| compound | symmetry | theory | result |
|---|---|---|---|
| ZnMn2CrO6 | R3 | DFT (PBEsol) | conventional cell volume (hexagonal axes) 286.1 Å³; number of atoms in the cell 30 |
| CuNa4NCl2 | #71 | PET-OMat-S (machine-learned potential) | conventional cell volume (16 atoms) 358.4 Å³ |
| WZrBaN4 | #11 | r2SCAN meta-GGA | conventional cell volume (Z = 2) 244.3 Å³ |
| WHf3N6 | #17 | r2SCAN meta-GGA | conventional cell volume (Z = 8) 986.4 Å³ |
| TiNbCu3Al | Amm2 | HSE06 hybrid DFT | conventional cell volume (Z = 2) 170.6 Å³ |
| SnCdCu2SeSTe2 | #8 | BEEF-vdW | conventional cell volume (Z = 2) 447.7 Å³ |
| C24H42Br2N2S2Si2 | P-1 | r2SCAN+rVV10 | conventional cell volume 704.5 Å³; number of atoms in the cell 74 |
| W3VZr2 | #123 | HSE06 hybrid DFT | conventional cell volume 103.4 Å³; number of atoms in the cell 6 |
| Zr4SrN6 | #10 | r2SCAN meta-GGA | conventional cell volume (Z = 1) 162.6 Å³; volume per atom 14.78 Å³ |
| Al4N3P | #215 | PET-OMAD-S (machine-learned potential) | conventional cell volume 101.2 Å³; number of formula units Z 1 |
| CuPt-ordered Ga2AsSb | - | MACE-MPA-0 (machine-learned potential) | conventional cell volume (hexagonal axes, 12 atoms) 321.6 Å³ |
| Hf3MgN4 | #221 | r2SCAN meta-GGA | conventional cell volume (8 atoms) 90.08 Å³; volume per atom 11.26 Å³ |
| WTa5N6 | #174 | r2SCAN+SOC | conventional cell volume (12 atoms) 135.1 Å³ |
| Ir2RhFe | #12 | r2SCAN meta-GGA | conventional cell volume 109.4 Å³; number of atoms in the cell 8 |
| SnPbTe2 | #51 | DFT (PBEsol) | conventional cell volume (Z = 2) 261.0 Å³ |
| V2BaP2 | #139 | r2SCAN meta-GGA | conventional cell volume 202.2 Å³; number of formula units Z 2; volume per atom 20.22 Å³ |
| PtWS2Te2 | #8 | PET-MAD-S 1.6 (machine-learned potential) | conventional cell volume (24 atoms) 555.9 Å³ |
| Os3As2P4 | #58 | r2SCAN meta-GGA | conventional cell volume (18 atoms) 279.4 Å³ |
| Sc2IrPdIn4 | Amm2 | r2SCAN meta-GGA | conventional cell volume 327.7 Å³; number of formula units Z 2; volume per atom 20.48 Å³ |
| MoHfN2 | #164 | r2SCAN meta-GGA | conventional cell volume (Z = 1) 43.59 Å³ |
| PdMoTa2 | #123 | BEEF-vdW | conventional cell volume (Z = 1) 67.95 Å³ |
| SiB2O5 | #40 | r2SCAN+rVV10 | conventional cell volume (Z = 4) 439.0 Å³ |
| ZrP2O6F2 | #164 | rVV10 | conventional cell volume 152.8 Å³; number of formula units Z 1 |
| RhZr2 | #227 | r2SCAN meta-GGA | conventional cell volume 1932 Å³; number of atoms in the cell 96 |